Calculated properties

Within PET-OMat-S+D3(BJ) (machine-learned potential), Na2CdSe2 in Ibam is found to have a cell volume (Z = 4) of 505.3 Å³ and a volume per atom of 25.26 Å³.
Within PBEsol, silver copper sulfide (AgCuS) in Cmcm is found to have a cell volume (Z = 4) of 211.4 Å³.
Zn2Ga2Sn2Sb5As in C2 was studied in HSEsol+SOC, where its cell volume (24 atoms) equals 692.0 Å³.
Within r2SCAN, CdZnSbAs in Pca2_1 is found to have a cell volume (16 atoms) of 384.0 Å³ and a volume per atom of 24.00 Å³.
Within r2SCAN, Zr5Pb3N in P63/mcm is found to have a cell volume (18 atoms) of 371.3 Å³ and a volume per atom of 20.63 Å³.
Within PW91, antifluorite potassium sulphide is found to have a cell volume of 410.1 Å³ and a number of formula units Z of 4.
Within PBE, AgCuF2 in P4/mmm is found to have a cell volume (Z = 1) of 56.33 Å³.
Within r2SCAN, IrCoZn2 in P4/mmm is found to have a cell volume of 51.86 Å³ and a number of atoms in the cell of 4.
Within r2SCAN+U, trivanadium pentoxide (V3O5) in Cmcm is found to have a cell volume (Z = 4) of 358.1 Å³.
PbFe2O4 in Ama2 was studied in PBEsol (remark: not the ground state), where its cell volume (Z = 4) equals 431.7 Å³ and its volume per atom equals 15.42 Å³.
NaAuBr2 in R-3m was studied in r2SCAN, where its cell volume (hexagonal axes) equals 388.3 Å³ and its number of formula units Z equals 3.
TaVO5 in Pmn2_1 was studied in PET-OMat-S (machine-learned potential), where its cell volume equals 187.4 Å³, its number of atoms in the cell equals 14 and its volume per atom equals 13.38 Å³.
Zr2SiAs3 in P-4m2 was studied in PBE, where its cell volume (6 atoms) equals 112.1 Å³.
BaAu4Sn12 in Im-3 was studied in r2SCAN, where its cell volume equals 903.0 Å³ and its number of formula units Z equals 2.
ferroelectric orthorhombic hafnia was studied in PET-MAD-S 1.6 (machine-learned potential), where its cell volume equals 133.7 Å³ and its number of atoms in the cell equals 12.
Within r2SCAN+rVV10, Tl2MgSnS4 in I-42m is found to have a cell volume of 398.7 Å³ and a number of formula units Z of 2.
BaY2Mg3 in P4/mmm was studied in r2SCAN, where its cell volume equals 190.0 Å³ and its number of formula units Z equals 1.
Within r2SCAN, WNiSi in Imma is found to have a cell volume (12 atoms) of 145.6 Å³.
Within PBEsol, copper monosulfide (CuS) in C2/m is found to have a cell volume (Z = 4) of 118.2 Å³.
Zn3STe2 in Imm2 was studied in PBEsol, where its cell volume equals 296.5 Å³ and its number of atoms in the cell equals 12.
double perovskite Ba2MgTeO6 was studied in r2SCAN, where its cell volume equals 536.8 Å³ and its number of formula units Z equals 4.
BaHgSnP2 in Cc was studied in r2SCANh, where its cell volume (20 atoms) equals 544.6 Å³ and its volume per atom equals 27.23 Å³.
Within HSEsol, Cd4Te3Se in Pmm2 is found to have a cell volume of 259.2 Å³ and a number of formula units Z of 1.
MgCdZn2TeS3 in Cm was studied in r2SCAN, where its cell volume equals 382.7 Å³ and its number of formula units Z equals 2.